Simulation summary

We ran HSE on a Fe<sub>4</sub>Pt<sub>2</sub>Pd<sub>2</sub>Ni(100) slab in C2/m, monoclinic (5.4 Å thin film) and found that its calculated energy band gap is 0.00 eV.
When Y<sub>2</sub>CuSb<sub>4</sub> in P-4m2, tetragonal is calculated with r2SCAN+rVV10, the modulus of rigidity (G) is 38.5 GPa, the elastic modulus is 98.6 GPa, the Poisson's ratio (μ) is 0.28, the crystallographic density D<sub>x</sub> is 6.92 g cm⁻³, the bulk modulus B is 73.6 GPa and the A<sub>U</sub> is 0.31.
When the Au (111)/BaO<sub>2</sub>H<sub>2</sub> (001) interface is calculated with r2SCAN+rVV10, the smallest cross-interface atomic separation is 2.22 Å and the interfacial dipole is 1.73 eV.
We ran r2SCAN+rVV10 on CsRb2AlS3 in C2/m and found that its average QTAIM atomic volume of Cs is 39.3 Å3, its average QTAIM atomic volume of Rb is 28.9 Å3, its average QTAIM atomic volume of Al is 5.3 Å3 and its average QTAIM atomic volume of S is 38.9 Å3.
We ran r²SCAN on KPb(CO<sub>3</sub>)<sub>2</sub> in C2/c, monoclinic and found that its reflectance at 450 nm is 10 %, its reflectance at 550 nm is 11 %, its reflectance at 633 nm is 4 % and its reflectance at 650 nm is 4 %.
When PbNi<sub>2</sub>Br<sub>6</sub> in P-31m, trigonal is calculated with optB88-vdW+U, the magnetization M is 0.44 μ_B/atom.
We ran HSE on YPt<sub>3</sub>P in P4mm, tetragonal (under biaxial strain of -1% in the (001) plane) and found that its electronic density of states near the Fermi level (within about 0.2 eV) is 0.308 states/eV per atom, its elastic strain energy is 3.600 meV/atom and its average of the two in-plane principal stresses (tension taken as positive) is -3.260 GPa.
When a Pd<sub>7</sub>InSb<sub>2</sub>(100) slab in I4/mmm, tetragonal (4.0 Å thin film) is calculated with HSE, the workfunction is 4.73 eV.
When erbium(III) sulfide (Er<sub>2</sub>S<sub>3</sub>) in Pnma, orthorhombic is calculated with r²SCAN (remark: 4f levels left out), the dE_g/dP is -41.7 meV/GPa, the calculated band gap volume deformation potential is 3.63 eV, the calculated rate of change of the minimum vertical gap with the natural logarithm of volume is 3.63 eV and the bulk modulus B is 87.2 GPa.
We ran r²SCAN on the P<sub>Se</sub>-Re<sub>W</sub> complex in 2H-tungsten diselenide and found that its lowest total energy found for defects 4.14 Å apart minus that of the nearest pair in the 0 charge state is 0.23 eV, its lowest total energy found for defects 4.81 Å apart minus that of the nearest pair in the 0 charge state is 0.41 eV and its lowest total energy found for defects 5.28 Å apart minus that of the nearest pair in the 0 charge state is 0.24 eV.
When the Hf<sub>In</sub>-V<sub>O</sub> complex in bixbyite indium(III) oxide in Ia-3, cubic is calculated with PBE0, the complex binding energy (Hf<sub>In</sub><sup>+</sup> + V<sub>O</sub><sup>2+</sup> → (Hf<sub>In</sub>–V<sub>O</sub>)<sup>3+</sup>, positive if bound) is -1.02 eV and the complex binding energy (Hf<sub>In</sub><sup>+</sup> + V<sub>O</sub><sup>+</sup> → (Hf<sub>In</sub>–V<sub>O</sub>)<sup>2+</sup>, positive if bound) is -0.82 eV.
We ran r²SCAN on Ca<sub>4</sub>Pd<sub>4</sub>Ga<sub>3</sub> in C2/c, monoclinic and found that its DOS at the Fermi level is 0.47 per eV per atom.
We ran r2SCAN with HSE06 band edges on Sb on Ge's site in CuGeAsS in R3m (in the growth that favours it most) (remark: further charges may be stable) and found that its energy of formation for net charge +1 with the electron chemical potential at the VBM is 0.77 eV and its energy of formation for net charge -1 with the electron chemical potential at the VBM is 1.83 eV.
When Mg<sub>2</sub>RhAu in P4/mmm, tetragonal is calculated with PBEsol + SOC, the electron-phonon coupling strength is 0.16, the share of the total EPC constant due to the three lowest-frequency phonon branches is 55 %, the superconducting T<sub>c</sub> is 0.00 K, the anisotropic superconducting transition temperature is 0.00 K, the phonon-enhanced Sommerfeld coefficient is 3.2 mJ/(K² mol of formula units) and the spin-summed density of states at the Fermi energy is 0.29 per eV per atom.
We ran r²SCAN on Nb<sub>3</sub>Te<sub>2</sub> in I4/mmm, tetragonal and found that its B<sub>0</sub> is 50 GPa.
When CsAlSiO<sub>4</sub> in Pna2<sub>1</sub>, orthorhombic is calculated with r²SCAN, the mean force-constant self-term for Cs is 31 N/m, the mean force-constant self-term for Al is 483 N/m, the mean force-constant self-term for Si is 773 N/m and the mean force-constant self-term for O is 342 N/m.